Q: What does r2SCAN give for Fe$_{10}$HfY (Pmmm, #47)?
A: The D(E$_F$) with spin-orbit interaction is 0.53 per eV per atom and the cohesion energy calculated with SO coupling is 4.68 eV atom⁻¹.

Task: estimate the r2SCAN result for skutterudite Pt4NdGe12.
Answer: D(E$_F$) with spin-orbit interaction 0.54 per eV per atom

Task: estimate the r2SCAN result for SrPtAsO6 (P312).
Answer: D(E$_F$) with spin-orbit interaction 0.36 per eV per atom

Task: estimate the r2SCAN result for SnTa$_2$ (I4/mmm, #139).
Answer: D(E$_F$) with spin-orbit interaction 0.40 per eV per atom

Task: estimate the r2SCAN result for BiCu$_3$ (Pm$\bar{3}$m, #221).
Answer: D(E$_F$) with spin-orbit interaction 0.29 per eV per atom

Q: What does r2SCAN give for FeRh3Pt2 (P4/mmm)?
A: The D(E$_F$) with spin-orbit interaction is 1.15 per eV per atom and the cohesion energy calculated with SO coupling is 5.19 eV atom⁻¹.

Task: estimate the r2SCAN result for In$_3$Pt$_4$Sr$_2$Sb (P$\bar{4}$m2, #115).
Answer: D(E$_F$) with spin-orbit interaction 0.35 per eV per atom

Q: What does r2SCAN give for IrV$_7$ (I4/mmm, #139)?
A: The D(E$_F$) with spin-orbit interaction is 0.90 per eV per atom and the cohesion energy calculated with SO coupling is 5.16 eV atom⁻¹.

Task: estimate the r2SCAN result for PtIrLa$_3$ (C2/m, #12).
Answer: D(E$_F$) with spin-orbit interaction 0.69 per eV per atom and cohesion energy calculated with SO coupling 5.48 eV atom⁻¹

Q: What does r2SCAN give for SnAg$_5$Mg (C2/c, #15)?
A: The D(E$_F$) with spin-orbit interaction is 0.28 per eV per atom.

Q: What does r2SCAN give for InAuPd$_2$ (Pmma, #51)?
A: The D(E$_F$) with spin-orbit interaction is 0.25 per eV per atom.

Task: estimate the r2SCAN result for Au$_4$Pd$_7$Ca (P$\bar{1}$, #2).
Answer: D(E$_F$) with spin-orbit interaction 0.39 per eV per atom

Task: estimate the r2SCAN result for Nb$_4$TaSb$_4$ (I4/m, #87).
Answer: D(E$_F$) with spin-orbit interaction 0.42 per eV per atom